Formula; Symmetry; Case; Functional; Remark; Result
monoclinic Ga4P2SbAs; Pm; -; BEEF-vdW; -; calculated band gap 0.00 eV
monoclinic HBO2; P21/c; CB electrons; HSE06 + SOC; -; "Seebeck coefficient S at T = 600 K and doping concentration 1e+18 cm⁻³ -519 μV/K; Seebeck coefficient S at T = 600 K and doping concentration 1e+19 cm⁻³ -324 μV/K; Seebeck coefficient S at T = 600 K and doping concentration 1e+20 cm⁻³ -152 μV/K; Seebeck coefficient S at T = 600 K and doping concentration 1e+21 cm⁻³ -71 μV/K"
rhombohedral Sc2SiTe; R-3m; -; DFT-r2SCAN; -; "plasma energy ħω_p along a 2.4 eV; plasma frequency ωp along c 2.2 eV"
trigonal YScCu2Ga2; P-3m1; under 6 GPa pressure; SevenNet-0 (machine-learned potential); -; frequency of the lowest Γ-point optical mode (negative values denote imaginary frequencies) 86.11 1/cm
tetragonal PdCuAs; I4mm; -; DFT-r2SCAN; -; "Re εr at 633 nm wavelength -0.78; imaginary part of the dielectric function at 633 nm 18"
monoclinic zirconium triselenide (001) with an orthorhombic SrSn(111) overlayer; -; -; r²SCAN+rVV10; this method failed a lab check: work of separation; work per unit area to separate the interface into two free surfaces 1.00 J m⁻²
tetragonal Cs2PbCl2F2; I4/mmm; (116) slab; r²SCAN+rVV10; -; surface energy γ 0.26 J m⁻²
orthorhombic Ca2BiO2(AsO4); Cmc21; -; DFT-r2SCAN; -; "modulus of elasticity in shear 32 GPa; Young modulus 84 GPa"
tetragonal Mg2Rh5B3; P4/mbm; -; DFT-r2SCAN; -; "optical absorption per unit volume of a small spherical particle in water between 400 and 700 nm 16 μm²/μm³; optical absorption per unit volume of a small spherical particle in water between 700 and 1350 nm 7.6 μm²/μm³"
tetragonal SrIrAl4Si2; P4/mmm; -; DFT-PBEsol; -; "density of states N(E) averaged over approximately EF ± 0.2 eV 0.227 states/eV per atom; modulus of rigidity (Hill average) 56.12 GPa; Young's modulus (Voigt–Reuss–Hill average) 141.4 GPa; elastic constant C11 168.8 GPa; elastic constant C12 58.41 GPa; elastic constant C13 65.33 GPa"
tetragonal dimolybdenum nitride (101) with an orthorhombic lanthanum scandate (111) overlayer, which rearranged; -; -; r²SCAN+rVV10; "an idealized interface; this method failed its lab check"; "relaxed-ion inverse interface capacitance 0.2 m²/F; interface contribution to EOT (relaxed ions) 0.1 angstrom"
Ca4Sb3; I-43d; -; r²SCAN+rVV10; -; volume 29.9 Å3/atom
tetragonal SrAgGa3; I4mm; -; optB88-vdW; -; density of states N(E) averaged over approximately EF ± 0.2 eV 0.347 states/eV per atom
monoclinic K2Cu3P4O12F4; P21/c; 300 K; DFT-r2SCAN; -; percentage ratio of third-order to harmonic forces under classical thermal sampling 15
tetragonal Ba2Au3Ga4Ge; P-4m2; -; TASK; -; density of states N(E) averaged over approximately EF ± 0.4 eV 0.425 states/eV per atom
cubic Rb2InMoF6; Fm-3m; -; DFT-HSE06; -; max abs(m) in Mo atomic spheres 1.74 μB